{"compound": "GaIn2P2As", "space_group": "P3m1", "method": "PET-MAD-S 1.6 (machine-learned potential)", "cell volume [Å³]": 148.7, "number of formula units Z": 1}
{"compound": "CoMn", "space_group": "Pmma", "method": "optB86b-vdW", "unit cell volume [Å³]": 40.55, "number of formula units Z": 2, "volume per atom [Å³]": 10.14}
{"compound": "C12H12Cl4N2Pd", "space_group": "P-1", "method": "r²SCAN+D3(BJ)", "unit cell volume (31 atoms) [Å³]": 352.7}
{"compound": "AlCu2Ca", "space_group": "P63/mmc", "method": "PET-OMAD-S (machine-learned potential)", "cell volume [Å³]": 149.5, "number of formula units Z": 2, "volume per atom [Å³]": 18.69}
{"compound": "Fe4TaLaSi4", "space_group": "C2/m", "method": "DFT-PBE", "unit-cell volume (20 atoms) [Å³]": 288.6}
{"compound": "SnGePb5Si", "space_group": "P222", "method": "DFT-PBEsol", "conventional cell volume [Å³]": 279.4, "number of atoms in the cell": 8}
{"compound": "AlBiCl6", "space_group": "R3", "method": "DFT-r2SCAN", "volume of the conventional unit cell (hexagonal axes) [Å³]": 673.7, "number of atoms in the cell": 24}
{"compound": "CoSr5P4", "space_group": "P-1", "method": "DFT-r2SCAN", "cell volume V (Z = 8) [Å³]": 2390}
{"compound": "w-InN", "method": "MS2", "cell volume (4 atoms) [Å³]": 62.62, "volume per atom [Å³]": 15.66}
{"compound": "NaSnSb", "space_group": "R3m", "method": "DFT-r2SCAN", "unit cell volume (hexagonal axes) [Å³]": 287.3, "number of formula units Z": 3}
{"compound": "NiHf2As", "space_group": "P21/m", "method": "r²SCAN+rVV10", "volume of the unit cell (Z = 2) [Å³]": 135.0, "volume per atom [Å³]": 16.88}
{"compound": "Hg3ZnSe2Te2", "space_group": "P3m1", "method": "DFT-PBEsol", "cell volume (8 atoms) [Å³]": 240.8}
{"compound": "AgRe", "space_group": "Cmmm", "method": "DFT-PBE", "unit cell volume (Z = 2) [Å³]": 64.45}
{"compound": "HfTl2O3", "space_group": "Cmcm", "method": "r²SCAN+rVV10", "cell volume [Å³]": 437.0, "number of atoms in the cell": 24, "volume per atom [Å³]": 18.21}
{"compound": "Mg4H7F", "space_group": "Amm2", "method": "PET-MAD-S 1.6 (machine-learned potential)", "unit cell volume [Å³]": 243.6, "number of formula units Z": 2}
{"compound": "CuMgP", "space_group": "P4/nmm", "method": "rMS-RPBEl", "cell volume V (Z = 2) [Å³]": 90.80}
{"compound": "FeSr2BaO5", "space_group": "Immm", "method": "DFT-r2SCAN", "unit cell volume (Z = 2) [Å³]": 266.0, "volume per atom [Å³]": 14.78}
{"compound": "Co5VHf2B2", "space_group": "P4/mbm", "method": "DFT-r2SCAN", "conventional cell volume [Å³]": 228.6, "number of atoms in the cell": 20}
{"compound": "Ga2InN3", "space_group": "P3m1", "method": "PET-OMAD-S (machine-learned potential)", "cell volume V [Å³]": 76.36, "number of formula units Z": 1}
{"compound": "Ga4Ni3Na6K2", "space_group": "P-3m1", "method": "DFT-r2SCAN", "conventional cell volume (30 atoms) [Å³]": 912.6}
{"compound": "FeCoBiO5", "space_group": "Pbam", "method": "r²SCAN+U", "unit cell volume [Å³]": 356.5, "number of formula units Z": 4}
{"compound": "Cu", "space_group": "Fm-3m", "method": "DFT-PBE", "conventional cell volume (4 atoms) [Å³]": 48.28}
{"compound": "PtZrGe2", "space_group": "P4/nmm", "method": "DFT (LDA)", "unit cell volume [Å³]": 132.5, "number of atoms in the cell": 8}
{"compound": "Ti2S3Te", "space_group": "Pm", "method": "r²SCAN+D3(BJ)", "unit cell volume [Å³]": 128.4, "number of formula units Z": 1}